r²SCAN gives Sc2HgSe2Te2 (C2) (+1.5% equibiaxial strain in (001)) a lowest optical phonon at the zone centre (negative if imaginary) of 22.12 cm⁻¹, a mean electronic relative permittivity of 7.016 and a long-wavelength refractive index (mean over directions) of 2.649.
r²SCAN gives Ho3NdLi4Se8 (R-3m) an energy above hull of 5 meV/atom and a density of 5.76 g/cm³.
r²SCAN predicts that Sc4TiZn5 (P4/mmm) has a log moment slope with log volume of 1.11 and a hydrostatic bulk modulus of 87.0 GPa.
Experiment gives B4C (R-3m) a bulk modulus of 253.7 GPa (298 K). BLYP predicts that rhombohedral B4C (R-3m) has a bulk modulus of 215 GPa.
mTASK gives ZrFeMnGe2 (I-4m2) (under 1.5 GPa) a magnetic moment of 1.1 μB per atom.
r²SCAN predicts that the complex formed by a silicon interstitial and a substitutional gold dopant (Si_i–Au_Si) in c-Si (remark: Au_Si–Si_i(+1) has rearranged away from the named sites; Au_Si–Si_i(0) has rearranged away from the named sites) has a metastable transition level above valence band (+1/0) of 0.66 eV.
r²SCAN gives ZnCo4Fe3 (I4_1/amd) a magnetic moment of 1.8 μB per atom.
r²SCAN gives Mg4Zn3In (P4/mmm) a resistivity times mean free path along worst axis of 9.14 ×10⁻¹⁶ Ω m².
N12 gives AuCaB (P-6m2) (remark: doubtful) a mean Fermi velocity of 5.850 10⁵ m/s and a resistivity times mean free path, ρλ (along c) of 13.56 10⁻¹⁶ Ω m².
r2SCAN + SOC predicts that holes in LuYO2(O2) (Cm) has a Seebeck coefficient at 900 K (doping 1e+18 per cm³) of 848 μV/K, a Seebeck coefficient at 900 K (doping 1e+19 per cm³) of 650 μV/K, a Seebeck coefficient at 900 K (doping 1e+20 per cm³) of 452 μV/K and a Seebeck coefficient at 900 K (doping 1e+21 per cm³) of 260 μV/K.
r2SCAN+U gives MgVF6 (C2/m) an electron mass (along b) of 11 m_e, an electron mass (at 14° from the normal to the ab plane) of 13 m_e and an electron mass (at 14° from a) of 28 m_e.
r2SCAN+rVV10 predicts that SrIn2Te2Se2 (Cccm) has an electrons per atom (filled shells, In 5s) of 1.1, a band centre from the valence band top (filled shells, In 5s) of -5.55 eV, an electrons per atom (filled shells, In 5p) of 1.7, an electrons per atom (filled shells, Te 5s) of 1.7, a band centre from the valence band top (filled shells, Te 5s) of -10.34 eV and an electrons per atom (filled shells, Te 5p) of 4.6.
r2SCAN+rVV10 predicts that Ac3LaRb4S8 (R-3m) has a nearest neighbours (La–S) of 2.94 Å, a nearest neighbours (Ac–S) of 3.00 Å and a nearest neighbours (Rb–S) of 3.38 Å.
PBEsol+DMFT predicts that CaCo2Si2 (I4/mmm) (on the lattice of CaAg2Si2) has a largest lasting moment of a d shell in the paramagnet of 0.344 μB, a largest instantaneous moment of a d shell of 1.394 μB and a mass enhancement of the quasiparticles of 1.534.
r²SCAN predicts that HfTaO3N (P21) has an isochoric specific heat at 298 K of 0.258 J/(g K).
r2SCAN+rVV10 with HSE06 band edges predicts that Te vacancy in AgZn2InTe4 (I-42m) (in the growth that favours it most) has a formation energy with Fermi level in mid gap of 1.97 eV.